r²SCAN run on TaNbB4 (space group Immm) finished: formation energy = -0.7 eV per atom
HSE06 run on Mn2TiO5 (space group P-1) finished: largest atomic moment = 3.34 μB, magnetisation = 0.00 T, lead of parallel spins over the best other order = -30 meV per magnetic atom
r²SCAN run on Rh2BaB2 (space group I4/mmm), (001) slab, terminated by a half layer of Ba over B finished: outer atoms move out from slab middle (Ba) = -0.28 Å
r²SCAN run on Pt5RhY8 (space group I-4) finished: electrons per atom (filled shells, Y 4d) = 2.0, band centre from the Fermi level (filled shells, Y 4d) = -2.72 eV, electrons per atom (filled shells, Rh 4d) = 8.5, band centre from the Fermi level (filled shells, Rh 4d) = -2.49 eV, electrons per atom (filled shells, Pt 5d) = 9.0, band centre from the Fermi level (filled shells, Pt 5d) = -3.72 eV
r2SCAN with HSE06 band edges run on AlCuCl4 (space group P-42c), interstitial Cl (Cl_i) (remark: further charges may be stable) finished: unpaired electrons (charge 0) = 1, unpaired electrons (charge -1) = 0.00
PBEsol run on CuZnP2O7 (space group P1) finished: lowest optical phonon at the zone centre (negative if imaginary) = 78.88 cm⁻¹
r²SCAN run on NiHfAs (space group Pnma) (remark: metallic, and in good metals electrons carry most of the heat) finished: bulk over shear modulus = 2.41, longitudinal sound speed = 4.91 km/s, transverse sound speed = 2.54 km/s, mean sound speed = 2.84 km/s, Debye temperature = 343 K, minimum lattice thermal conductivity = 0.92 W/(m K)
PET-OMAD-S (machine-learned potential) run on In3SbTe2 (space group Immm) finished: lowest optical phonon at the zone centre (negative if imaginary) = 38.99 cm⁻¹
WC+SOC run on AlAuB4 (space group P6/mmm), at 9 GPa finished: density of states within about 0.2 eV of the Fermi level = 0.129 states/eV per atom
r2SCAN+rVV10 run on In19Ge13Sb19Se49 glass (at.%) (remark: a learned potential made the glass; this method failed its lab check; its conductivities tend to be low) finished: Allen-Feldman thermal conductivity at 300 K = 0.182 W/(m K), thermal diffusivity at 300 K = 0.131 mm²/s
r2SCAN+rVV10 with HSE06's edges run on Zr2HfN (space group Cmc2_1), partner: GaN(10-10), face: (0 2 1) finished: Schottky barrier for electrons against GaN(10−10) by r2SCAN+rVV10 with HSE06's edges = 1.21 eV, Schottky barrier for holes against GaN(10−10) by r2SCAN+rVV10 with HSE06's edges = 2.04 eV
r2SCAN+rVV10 run on (In2O3)0.456(HfO2)0.4(Al2O3)0.144 glass (remark: a learned potential made the glass) finished: electronic dielectric constant = 4.02, static dielectric constant = 15.5
r²SCAN run on PbRaF6 (space group R-3) finished: elastic constant (C15) = -0.5 GPa
r2SCAN+rVV10 run on Hg2ZnTe3 (space group Cc), (010) surface, ending in HgTe over HgTe, from the bulk band edges finished: surface ionization energy = 5.1 eV
PBEsol run on Ga6LaCa2 (space group P6/mmm) finished: theoretical band gap = 0.0 eV
r2SCAN+rVV10 shifted to the HSE06 gap run on PuCsSe2 (space group R-3m) finished: theoretical onset above band gap = 0.72 eV, onset of direct absorption at 10 per μm = 2.64 eV, direct absorption at 589 nm = 0.00 per μm, efficiency of an ideal solar cell 0.5 μm thick by direct absorption = 10.4 %
r2SCAN+rVV10+SOC run on WCs2O2S2 (space group C2/c), -2.25% equibiaxial strain in (001), other strain components zero finished: theoretical smallest direct gap = 3.074 eV
r2SCAN+rVV10 run on Sb(01-12) contact to monolayer GaSe finished: unrelaxed work of separation = 0.278 J/m², work function of the contact = 4.199 eV, change of vacuum level on adding the sheet = -0.115 eV
DD-RSH-CAM run on 4H-SiC, N interstitial defect (N_i) finished: zero phonon line (electron capture at charge +1) = 2.28 eV, relaxation energy (electron capture at charge +1) = 0.46 eV, mean phonon energy (electron capture at charge +1) = 113 meV, lower bound on the Huang Rhys factor (electron capture at charge +1) = 4.1, classical barrier to nonradiative capture (electron capture at charge +1) = 1.78 eV, emission peak if radiative (electron capture at charge +1) = 1.82 eV
r²SCAN run on W2Cr (space group I4/mmm) finished: unscreened plasma energy of free electrons = 6.63 eV, sunlight absorbed by an opaque piece = 37 %, daylight through a 10 nm film = 15 %, width of hyperbolic range = 0.00 eV, mean interband ε2 from 800 to 2500 nm = 29
r2SCAN+rVV10 run on OsO4 (space group C2/c), 189Os Mössbauer spectrum finished: isomer shift against a source of ¹⁸⁹Ir (Os) = -3.62 mm/s
HSE06 run on Sb in place of Si at the interface of WSi2(110) on Si(001), 1.12×10¹⁴ per cm² (remark: a nearly equal site gives another shift; an idealized interface; the same calculation in r2SCAN failed its lab check) finished: electron barrier = 0.63 eV, hole barrier = 0.52 eV
r2SCAN+rVV10 run on C15H8BrNS2 (space group P-1) finished: quadrupole coupling size (Br) = 546 MHz, highest NQR line (Br) = 273 MHz
r²SCAN run on In4Rh5Mo (space group P4/mmm) finished: interband ε2 (0.5 eV) = 75, interband ε2 (0.75 eV) = 44, interband ε2 (1 eV) = 31, interband ε2 (1.25 eV) = 25, interband ε2 (1.5 eV) = 22, interband ε2 (2 eV) = 20